Computed values

With r2SCAN+rVV10, we obtain for Cs7Fe4S8 [Cc, no. 9] a ∂E_g/∂p of 21.4 meV/GPa, a theoretical slope of E_g versus the natural logarithm of volume of -0.47 eV, a theoretical change in the smallest direct energy gap per unit volumetric strain of 0.64 eV, a volume scaling exponent of the magnetic moment of 0.10 and a hydrostatic bulk modulus of 22.1 GPa.
With r²SCAN, we obtain for Ba2AlF7 [C2/c, no. 15] a ⟨V_Bader⟩(Ba) of 23.8 Å³, a ⟨V_Bader⟩(Al) of 3.2 Å³ and a ⟨V_Bader⟩(F) of 15.5 Å³.
With HSE06, we obtain for the (110) surface of Al2TeSe4 [I4/m, no. 87] (terminated by half a plane of Te, with Se beneath, from the bulk band edges) a surface ionisation energy of 5.66 eV.
With r2SCAN+SOC, we obtain for the (10-10) surface of Sc3Ru3Ge2Si [P-62m, no. 189] (17.9 Å thick) a work function φ of 4.02 eV.